First-principles data

formula & space group & theory & remark & ΔH_f [eV per atom] \\
\hline
Cu5FO4 & Pma2, no. 28 & r2SCAN & - & -0.9 \\
AsTe & I4/mmm, no. 139 & r²SCAN+rVV10 & - & 0.1 \\
AsB5P2Sb2 & Imm2, no. 44 & PBEsol & - & 0.1 \\
Hg4Se4SnTe & R3m, no. 160 & HSE06 & doubtful: it includes the strain energy of another functional's geometry & -0.2 \\